compound & space group & system & method & remark & energy of defect formation with the Fermi level at the gap centre [eV] \\
\hline
Zn$_{3}$Se$_{2}$S & Cc, no. 9 & Se antisite on the S site, under the most favorable growth conditions for the defect & r2SCAN with HSE06 band edges & - & -0.03 \\
γ-gallium(II) selenide & R3m, no. 160 & P atom occupying a Se lattice site, lattice site 3a (0 0 0.48), growth environment most favourable for its incorporation & r2SCAN+rVV10 with HSE06 band edges & - & 0.60 \\
zircon-type BVO & - & Fe atom occupying a vanadium lattice site, under the most favorable growth conditions for the defect & r2SCAN with HSE06 band edges & further charges may be stable & 0.65 \\
marcasite-type ruthenium diphosphide & - & C atom occupying a P lattice site, under the most favorable growth conditions for the defect & r2SCAN with HSE06 band edges & further charges may be stable & 2.86 \\
MgZn$_{4}$S$_{5}$ & P3m1, no. 156 & S vacancy, lattice site 1a (0 0 0.13), growth environment most favourable for its incorporation & r2SCAN with HSE06 band edges & - & 2.04 \\
Tl3VSe4 & I-43m & Pb on Tl's site, in the growth that favours it most & r2SCAN+rVV10 with HSE06 band edges & - & 0.49 \\
Ca$_{5}$SeS$_{4}$ & C2/m, no. 12 & Se vacancy, under the most favorable growth conditions for the defect & r2SCAN with HSE06 band edges & further charges may be stable & -0.62 \\
1T-hafnium diselenide & - & Ta atom occupying a Hf lattice site, under the most favorable growth conditions for the defect & r2SCAN+rVV10 with HSE06 band edges & - & 0.38 \\
Cu2CdGeSe4 & Pmn21 & Cu vacancy, in the growth that favours it most & r2SCAN with HSE06 band edges & - & 0.21 \\
Sr4SeS3 & C2/m & Li on Sr's site, site 4i at 0.37 0 0.13, in the growth that favours it most & r2SCAN+rVV10 with HSE06 band edges & further charges may be stable & 0.52 \\
NaPrO2 & I41/amd & Mg on Na's site, in the growth that favours it most & r2SCAN with HSE06 band edges & further charges may be stable & -0.03 \\
BaSi7P10 & P1 & interstitial H, in the growth that favours it most & r2SCAN with HSE06 band edges & further charges may be stable & 0.61 \\
Sb4Se3S3 & Pmc21 & Se vacancy, site 2a at 0 0.05 0.69, in the growth that favours it most & r2SCAN+rVV10 with HSE06 band edges & further charges may be stable & 0.66 \\
BiInS$_{3}$ & Pnma, no. 62 & S antisite on the Bi site, under the most favorable growth conditions for the defect & r2SCAN+rVV10 with HSE06 band edges & further charges may be stable & 1.40 \\
ZnGa$_{2}$SiAs$_{4}$ & I$\bar{4}$2m, no. 121 & Zn vacancy, under the most favorable growth conditions for the defect & r2SCAN with HSE06 band edges & further charges may be stable & 1.03 \\
Mg$_{6}$CdZnO$_{8}$ & P4/mmm, no. 123 & Li atom occupying a Mg lattice site, lattice site 1a (0 0 0), growth environment most favourable for its incorporation & r2SCAN with HSE06 band edges & - & -1.16 \\